Simulation summary

## SrIrPtGa$_2$ [P4/nmm]
DFT (r2SCAN) results
volume per atom: 19 Å^3/atom

## C$_4$H$_{10}$Cl$_2$S$_2$Zn [P2$_1$/c]
r²SCAN+rVV10 results
E$_f$: -0.4 eV atom⁻¹

## HfFeH$_3$ [Cmcm]
r²SCAN shifted to the HSE06 gap results
calculated blueshift of the absorption onset from the bandgap: 0.40 eV
lowest photon energy with direct absorption coefficient α$_{dir}$ ≥ 10 μm⁻¹: 1.39 eV
direct-transition absorption coefficient α(589 nm): 35 per μm
photovoltaic efficiency limit of a 0.5 μm film from direct optical transitions: 20.1 %

## Ni$_2$Fe$_3$P$_6$TeO$_{24}$ [R3]
r²SCAN+U and HSE06 results
ε(0): 10

## MnFeSe2 [P-4m2]
r²SCAN+rVV10 results
exfoliation energy: 18.9 meV Å⁻²
energy of exfoliation: 75 meV/atom
depth of the monolayer valence band maximum below the vacuum level: 5.41 eV
E$_{vac}$ − E$_{CBM}$ (monolayer): 4.79 eV
monolayer thickness between outermost atomic centers: 3.00 Å

## Na$_{13}$Pb$_2$ [P$\bar{1}$]
DFT (r2SCAN) results
E$_f$: -0.1 eV atom⁻¹

## AgCuAu$_3$Sn$_3$ [P3m1], +3% equibiaxial strain in (10$\bar{1}$0)
vdW-DF2 results
electronic density of states near the Fermi level (within about 0.2 eV): 0.355 states/eV per atom

## tetragonal Ti$_4$O$_5$(100) on top of hexagonal Cr$_2$AlC(10$\bar{1}$0)
r²SCAN+rVV10 results
work of separation W$_{sep}$: 1.87 J m-2
shortest film–substrate distance: 2.09 Å
ΔΦ (Ti$_4$O$_5$ relative to Cr$_2$AlC): -1.67 eV

## AgCO$_3$ [R$\bar{3}$c]
DFT (r2SCAN) results
lattice parameter a: 4.964 Å
length of lattice vector c: 16.03 Å
density: 4.891 g/cc
avg. NN distance r$_{NN}$: 1.489 Å
mean bond length at the Ag site for 6-fold coordination: 2.294 Å

## Fe$_2$CoSn [F$\bar{4}$3m]
DFT (r2SCAN) results
magnetic moment on the cobalt atom: 1.44 μB
magnetic moment on the tin atom: -0.05 μB

## GdCrO4 [I4122]
r²SCAN+U results
mean phonon frequency ⟨ω⟩ for Gd atoms: 131 1/cm
mean phonon frequency ⟨ω⟩ for Cr atoms: 401 1/cm
mean phonon frequency ⟨ω⟩ for O atoms: 415 1/cm

## MgMn$_6$P$_4$ [P$\bar{6}$m2]
DFT (r2SCAN) results
occupation n_3d per Mn atom: 5.9
barycentre of the filled part of the Mn 3d band referenced to the Fermi energy: -2.51 eV
occupation n_3p per P atom: 4.0
barycentre of the filled part of the P 3p band referenced to the Fermi energy: -4.86 eV

## w-AlN, zirconium–carbon complex (Zr$_{Al}$–C$_{N}$)
DFT (r2SCAN) results
ΔE relative to the closest pair (lowest found, q = 0, d = 3.08 Å): -0.26 eV
ΔE relative to the closest pair (lowest found, q = 0, d = 3.64 Å): 0.35 eV
ΔE relative to the closest pair (lowest found, q = 0, d = 4.37 Å): 0.55 eV

## Bi$_2$TeSe$_2$ [R3m]
r²SCAN+rVV10 results
phonon contribution to the Helmholtz free energy (T = 50 K): 16 meV/atom
phonon contribution to the Helmholtz free energy (T = 100 K): 7 meV/atom
phonon contribution to the Helmholtz free energy (T = 200 K): -25 meV/atom
phonon contribution to the Helmholtz free energy (T = 298 K): -68 meV/atom
phonon contribution to the Helmholtz free energy (T = 600 K): -247 meV/atom
phonon contribution to the Helmholtz free energy (T = 1000 K): -545 meV/atom

## cubic ZrO$_2$(111) contacted by cubic Nb(110)
r²SCAN+rVV10 with HSE06 band edges results
remark: this method failed a lab check: a barrier's change between two metals on one substrate
Schottky barrier Φ$_n$: 1.20 eV
Schottky barrier Φ$_p$: 3.79 eV

## BaPdWO6 [P312], (11-20) surface, ending in O over O
DFT (r2SCAN) results
outward relaxation of surface O atoms relative to the slab center: -0.29 Å

## CaIn$_2$O$_4$ [Fd$\bar{3}$m]
DFT (r2SCAN) results
volume per atom: 14 Å^3/atom

## TiW [Amm2], (011) facet, terminated by TiW over W
DFT (r2SCAN) results
WF: 3.9 eV

## LiNbCl6 [R-3]
hybrid DFT (HSE06) results
calculated direct band gap: 3.273 eV

## NaHgAlCl$_4$ [P2$_1$/m]
r²SCAN+rVV10 results
energy above the convex hull: 78 meV/atom
E$_{coh}$ per atom: 3.17 eV atom⁻¹
density: 3.21 g/cc
heat of formation with spin-orbit effects included: -1.609 eV atom⁻¹

## MgCd$_7$O$_8$ [P3m1], fluorine atom occupying an oxygen lattice site (F$_{O}$), Wyckoff site 1b, x = 1/3, y = 2/3, z = 0.89
hybrid DFT (HSE06) results
transition level ε(+/0) measured from the VBM: 1.44 eV
transition level ε(+/0) measured down from the CBM: 0.02 eV

## amorphous Al0.6Pr0.4O1.5 on GaN
r²SCAN with hybrid band edges results
remark: a learned potential made the glass; this method failed a lab check: barrier for electrons; 4f levels left out
conduction band offset (CBO, Al$_{0.6}$Pr$_{0.4}$O$_{1.5}$ minus GaN): 1.87 eV

## MnCr$_2$GeSe$_6$ [R3]
DFT (r2SCAN) results
electron effective mass: 2.50 m0

## M-LiTa$_3$O$_8$, cerium atom occupying a lithium lattice site (Ce$_{Li}$)
r²SCAN with HSE06 band edges results
remark: further charges may be stable
PL FWHM (300 K, hole capture, initial charge +2): 0.66 eV